Calculated properties

Formula, Symmetry, System, Method, Remark, Result
ErCuPb, P63mc, p-type carriers, HSE06 hybrid DFT, -, thermopower S with 1e+18 carriers/cm³ at room temperature -10 μV/K; thermopower S with 1e+19 carriers/cm³ at room temperature -10 μV/K; thermopower S with 1e+20 carriers/cm³ at room temperature -10 μV/K; thermopower S with 1e+21 carriers/cm³ at room temperature 1 μV/K
NaMnAs, P4/nmm, -, r2SCAN+SOC, -, magnetocrystalline anisotropy constant 0.57 MJ/m³; E_MCA 0.22 meV per magnetic atom
Ba2Mg(AsO4)2, P21/c, -, SCAN, -, enthalpy of formation -2.43 eV per atom
Nb3Mo2ReAl2, C2, -, "r2SCAN, from the optical spectrum", -, conduction-electron plasma energy 2.57 eV
Zr5Ru6Al, Immm, -, r2SCAN meta-GGA, -, interband contribution to ε_2 at 3 eV 23; interband contribution to ε_2 at 5 eV 16
HgSO4, Pmn21, holes, HSE06+SOC, -, (PF/τ)_max (300 K) 30 ×10¹⁰ W/(m K² s); (PF/τ)_max (600 K) 61 ×10¹⁰ W/(m K² s); (PF/τ)_max (900 K) 80 ×10¹⁰ W/(m K² s)
Tl2Ra3O5Cl2, I4/mmm, -, r2SCAN meta-GGA, -, wavelength of the reflectance dip 700 nm; reflectance at the dip minimum 12 %
antiperovskite Sr3SnO, Pm-3m, O vacancy, r2SCAN+rVV10 with HSE06 band edges, further charges may be stable, no. of unpaired e⁻ (charge +1) 1; no. of unpaired e⁻ (charge 0) 0.00
NiIrSn2, Pmma, -, r2SCAN meta-GGA, -, theoretical band gap with SOC 0.00 eV
Nb10Pb7, P-31m, -, PET-OMat-S (machine-learned potential), -, incompressibility 95 GPa
LaCuF6, R-3, -, r2SCAN meta-GGA, -, ΔE_hull 79 meV atom⁻¹; crystal binding energy relative to isolated atoms 4.64 eV per atom; density 4.55 g/cm^3
GeSi7O16, P3121, electrons, HSE06+SOC, -, thermopower S with 1e+18 carriers/cm³ at 600 K -503 μV/K; thermopower S with 1e+19 carriers/cm³ at 600 K -308 μV/K; thermopower S with 1e+20 carriers/cm³ at 600 K -135 μV/K
RbSrPuCl6, P-31c, -, r2SCAN+rVV10, -, density of states effective mass for electrons 18 mₑ; conduction band effective density of states N_c at room temperature 1.9e+21 cm⁻³; energy of the next same-spin conduction band above the lowest conduction band 0.00 eV; energy offset to the CBM of the other spin channel 1.65 eV; hole density-of-states effective mass 24 mₑ; hole effective density of states (Nv) at room temperature 2.9e+21 cm⁻³
Ba3Ga2Ge2, Immm, -, PET-MAD-S 1.6 (machine-learned potential), -, "Hill shear modulus 23.90 GPa; E_Hill 59.01 GPa; Poisson's ratio (Voigt–Reuss–Hill average) 0.235; speed of sound (longitudinal, polycrystalline) 3.605 km/s; isotropic aggregate V_S 2.123 km/s; Θ_D (elastic) 222.6 K"
YZrCu2Al2, P-6m2, -, r2SCAN meta-GGA, -, lowest ω_opt(Γ) (< 0 if imaginary) 92.30 1/cm
Na2MgSe2, Ibam, -, r2SCAN+rVV10, -, density of states effective mass for electrons 0.24 mₑ; conduction band effective density of states N_c at room temperature 3e+18 cm⁻³; ΔE to next CB 1.18 eV; effective mass of holes 1.5 mₑ; hole density-of-states effective mass 4.0 mₑ; hole effective density of states (Nv) at room temperature 2e+20 cm⁻³